3C-SiC (F-43m), +1% uniaxial strain along [110] / PET-OMat-S (machine-learned potential) / energy relative to the unstrained cell 1.335 meV/atom / uniaxial stress, positive in tension 4.192 GPa
monoclinic ordered Cd0.25Hg0.75S (Cm) / GGA-PBE (remark: doubtful: it includes the strain energy of another functional's geometry) / formation energy -0.26 eV/atom
monoclinic Y4IrI5 (C2/m) / r2SCAN+rVV10 / formation energy -1.37 eV/atom
monoclinic CsB3O5 (Cc) / r2SCAN meta-GGA / magnetic moment 0.00 μB/atom
monoclinic Pb3ZrTiSnO9 (Pm) / HSE06 hybrid DFT (remark: doubtful: it includes the strain energy of another functional's geometry) / energy of mixing from Pb3ZrTi2O9 and Pb3ZrSn2O9 in the Pm structure 1.091 meV/atom
tetragonal GdRu4Sn6 (I-42m) / r2SCAN meta-GGA / magnetic moment 0.65 μB/atom
epsilon-GaSe, two-dimensional (2D) nanosheet, number of layers: 3 / PET-MAD-S 1.6+D3(BJ) (machine-learned potential) / cleavage energy 0.31 J/m2
tetragonal Al2BN3 (I-4m2) / GGA-PBEsol / lowest optical phonon at the zone centre (negative if imaginary) 260.2 cm⁻¹ / mean lattice thermal conductivity at 300 K 56.40 W/(m K) / lattice thermal conductivity across the c axis at 300 K 63.59 W/(m K) / mean lattice thermal conductivity at 300 K with a single isotope of each element 56.93 W/(m K)
rhombohedral HfSiC2 (R3m), -2.4% biaxial strain parallel to (0001) / SCAN (remark: doubtful) / electron effective mass 0.60 m_e
zinc-blende CdS, at p = 2 GPa / PBEsol on HSE06 bands+SOC / electron mobility at 300 K (mean over directions) 385.2 cm²/(V s) / hole mobility at 300 K (mean over directions) 33.05 cm²/(V s) [measured: CdS (sphalerite, F-43m) at ambient pressure: electron mobility = 20 cm²/(V s); CdS (wurtzite, P63mc) at ambient pressure: hole mobility = 50 cm²/(V s) (300 K)]
monoclinic CdAlCl4 (C2/m) / r2SCAN+rVV10 / lowest optical vibration at Γ -39 cm⁻¹ / highest vibration at Γ, with the longitudinal shift 560 cm⁻¹
KAsSe2 (Cc) / rev-vdW-DF2 / density 3.33 g/cm³ / energy above competing phases 38 meV/atom